DFT results

compound, functional, remark, result
Fm-3m HfO2(111) on Pnnm RuAs2(010), r2SCAN+rVV10 with HSE06 band edges, -, valence offset (film less substrate) -2.00 eV; conduction offset (film less substrate) 2.44 eV
BAs(110) (F-43m) with a GaP(110) (F-43m) overlayer, r2SCAN+rVV10 with HSE06 band edges, -, valence offset (film less substrate) -0.74 eV; conduction offset (film less substrate) -0.28 eV
Si2N2O(110) (Cmc2_1) with a Sc4C3(100) (I-43d) overlayer, r2SCAN+rVV10 with HSE06 band edges, -, valence offset (film less substrate) 4.08 eV; conduction offset (film less substrate) -1.60 eV
"ZnSiAs2(101) (I-42d) with a ZnGeP2(101) (I-42d) overlayer, fit 2", r2SCAN+rVV10 with dielectric-dependent hybrid r2SCAN band edges, not checked against measurements, valence offset (film less substrate) -0.24 eV; conduction offset (film less substrate) -0.13 eV
SiO2(10-10) (P3_221) with a La4Ti3O12(0001) (R-3) overlayer, r2SCAN+rVV10 with HSE06 band edges, -, valence offset (film less substrate) 1.68 eV; conduction offset (film less substrate) -1.69 eV
Y3Al5O12(110) (Ia-3d) with a CuAlSe2(101) (I-42d) overlayer, r2SCAN+rVV10 with HSE06 band edges, -, valence offset (film less substrate) 2.61 eV; conduction offset (film less substrate) -1.33 eV
Fddd Sc2Se3(001) on Fm-3m BaS(100), r2SCAN+rVV10 with HSE06 band edges, -, valence offset (film less substrate) 0.57 eV; conduction offset (film less substrate) -1.24 eV
AlP(110) (F-43m) with a GeO2(10-10) (P3_121) overlayer, r2SCAN+rVV10 with HSE06 band edges, -, valence offset (film less substrate) -2.51 eV; conduction offset (film less substrate) 0.65 eV
"Ge(110) (Fd-3m) with an AlF3(11-20) (R-3c) overlayer, fit 2", r2SCAN+rVV10 with HSE06 band edges, -, valence offset (film less substrate) -7.53 eV; conduction offset (film less substrate) 2.54 eV
Pcca BiGaO3(001) on Fm-3m CaO(100), r2SCAN+rVV10 with HSE06 band edges, -, valence offset (film less substrate) 0.0240 eV; conduction offset (film less substrate) -2.35 eV
MgF2(100) (P4_2/mnm) with a CaO2(001) (I4/mmm) overlayer, r2SCAN+rVV10 with HSE06 band edges, -, valence offset (film less substrate) 5.13 eV
Pnma BaCu2Se2(001) on Pm-3m K3OI(110), r2SCAN+rVV10 with HSE06 band edges, -, valence offset (film less substrate) -0.0935 eV; conduction offset (film less substrate) -0.759 eV
"MgSiAs2(001) (I-42d) with a Ge(100) (Fd-3m) overlayer, fit 2", HSE06, this method missed its lab check, valence offset (film less substrate) 1.71 eV; conduction offset (film less substrate) 0.67 eV
CaMg2Bi2(0001) (P-3m1) with a NaErS2(0001) (R-3m) overlayer, r2SCAN+rVV10 with HSE06 band edges, 4f levels left out, valence offset (film less substrate) -2.83 eV
Si(111) (Fd-3m) with a K2SnCl6(111) (Fm-3m) overlayer, r2SCAN+rVV10 with HSE06 band edges, -, valence offset (film less substrate) -1.20 eV; conduction offset (film less substrate) 1.38 eV
"MgGeP2(001) (I-42d) with an AlAs(100) (F-43m) overlayer, fit 2", HSE06, not checked against measurements, valence offset (film less substrate) 0.12 eV; conduction offset (film less substrate) 0.01 eV
Ca2ZnN2(110) (I4/mmm) with a CaF2(111) (Fm-3m) overlayer, r2SCAN+rVV10 with HSE06 band edges, -, valence offset (film less substrate) -5.61 eV; conduction offset (film less substrate) 2.28 eV
C2/c Bi2Se3O10(11-1) on P42/mnm TiO2(100), r2SCAN+rVV10 with HSE06 band edges, -, valence offset (film less substrate) 0.302 eV
"P-4m2 AlInP2(112) [zincblende (110)] on P-4m2 AlInAs2(100) [zincblende (110)], fit 4", r2SCAN+rVV10 with HSE06 band edges, not checked against measurements, valence offset (film less substrate) -0.60 eV; conduction offset (film less substrate) 0.19 eV
F-43m SiGe(110) on Fm-3m RbI(100), r2SCAN+rVV10 with HSE06 band edges, -, valence offset (film less substrate) 1.69 eV; conduction offset (film less substrate) -1.90 eV
CuBr(110) (F-43m) with a Th3Sb4(110) (I-43d) overlayer, r2SCAN+rVV10 with HSE06 band edges, -, valence offset (film less substrate) 0.55 eV; conduction offset (film less substrate) -1.50 eV
Pn-3m Cu2O(110) on R-3m KPrS2(10-14), r2SCAN+rVV10 with HSE06 band edges, 4f levels left out, valence offset (film less substrate) 0.82 eV; conduction offset (film less substrate) -0.30 eV
Pr2O2S(0001) (P-3m1) with a BN(0001) (P6_3/mmc) overlayer, r2SCAN+rVV10 with HSE06 band edges, 4f levels left out, valence offset (film less substrate) -0.740 eV; conduction offset (film less substrate) 0.901 eV
LiF(100) (Fm-3m) with a GaN(100) (F-43m) overlayer, r2SCAN+rVV10 with HSE06 band edges, -, valence offset (film less substrate) 5.49 eV; conduction offset (film less substrate) -3.36 eV
ZnAs2(010) (P2_1/c) with a PaOBr3(001) (C2/m) overlayer, r2SCAN+rVV10 with HSE06 band edges, -, valence offset (film less substrate) -2.09 eV; conduction offset (film less substrate) -0.169 eV
I-42d MgGeP2(001) on Fd-3m Ge(100), r2SCAN+rVV10, this method missed its lab check, valence offset (film less substrate) -0.91 eV; conduction offset (film less substrate) 0.41 eV
Pm-3m ScF3(110) on R-3m Ba3V2O8(01-12), r2SCAN+rVV10 with HSE06 band edges, -, valence offset (film less substrate) -3.80 eV; conduction offset (film less substrate) -0.346 eV
"AlInAs2(112) (P-4m2) [zincblende (110)] with an InGaP2(100) (P-4m2) [zincblende (110)] overlayer, fit 3", r2SCAN+rVV10, not checked against measurements, valence offset (film less substrate) -0.19 eV; conduction offset (film less substrate) 0.06 eV
CoF2(101) (P4_2/mnm) with a FeF2(101) (P4_2/mnm) overlayer, r2SCAN+rVV10 with HSE06 band edges, -, valence offset (film less substrate) 1.38 eV; conduction offset (film less substrate) 0.125 eV
BaNiF6(11-20) (R-3m) with a Cs2PtCl6(111) (Fm-3m) overlayer, r2SCAN+rVV10 with HSE06 band edges, -, valence offset (film less substrate) 2.66 eV; conduction offset (film less substrate) 1.83 eV
F-43m SiGe(110) on R-3 MgTiO3(01-12), r2SCAN+rVV10 with HSE06 band edges, -, valence offset (film less substrate) 4.16 eV; conduction offset (film less substrate) -0.10 eV
SrO(100) (Fm-3m) with a KPrO2(10-14) (R-3m) overlayer, r2SCAN+rVV10 with HSE06 band edges, 4f levels left out, valence offset (film less substrate) -0.0284 eV; conduction offset (film less substrate) 0.221 eV